First-principles data

ordered W0.25Mo0.75Te0.5Se0.5S (P3m1), at a temperature of 300 K
functional: r²SCAN+rVV10
phonon frequency at 50% of cumulative κ_lat (grain size 100 nm): 99 cm^-1
phonon frequency at 90% of cumulative κ_lat (grain size 100 nm): 152 cm^-1

CuInO (Pc)
functional: r²SCAN
calculated density: 7.87 g/cm^3
cohesive energy Ec: 4.02 eV/atom
density of states at the Fermi energy: 0.104 per eV per atom

KHg(SCN)3 (P2_1/m)
functional: r²SCAN
mean Bader charge on potassium atoms: 0.90 e
mean Bader charge on mercury atoms: 0.62 e
mean Bader charge on carbon atoms: 0.60 e
mean Bader charge on nitrogen atoms: -1.33 e
mean Bader charge on sulfur atoms: 0.23 e

Ti17O24N6 (C2)
functional: r²SCAN+U
modulus of elasticity in shear: 80.1 GPa
elastic modulus: 209 GPa
Poisson's ratio: 0.31
calculated density: 3.89 g/cm^3
K: 177 GPa
elastic anisotropy index Aᵁ: 0.32

Ca2Si5N8 (Cc)
functional: r²SCAN
average volume per atom: 12.0 A^3/atom

Au2GaSn2 (Cmc2_1)
functional: GGA-PBEsol
average volume per atom: 23.6 A^3/atom

In2MoO4(TeO3)2 (P2_1/c), tellurium-on-molybdenum antisite (Te_Mo)
functional: r²SCAN+rVV10 with HSE06 band edges
remark: further charges may be stable
unpaired electron number in the q = +4 state: 0.00
unpaired electron number in the q = 0 state: 0.00
unpaired electron number in the q = -2 state: 0.00
unpaired electron number in the q = -3 state: 1

C10H8F2O2 (P-1)
functional: HSE
computed band gap Eg: 6.12 eV